Simulation summary

formula & symmetry & theory & absorption edge at α = 10 μm⁻¹ [eV] & reflectance at 589 nm [%] & optical constant n at 589 nm & extinction coefficient k at 589 nm & optical constant n at 193 nm & extinction coefficient k at 193 nm \\
\hline
RbScGaF$_7$ & Immm & GW (G0W0@r2SCAN) & 10.44 & 3.206 & 1.436 & 0.000 & 1.501 & 0.000 \\
MgPbHg$_6$Se$_8$ & Pm & DFT-PBEsol & 1.520 & 31.09 & 3.254 & 0.889 & 1.889 & 1.893 \\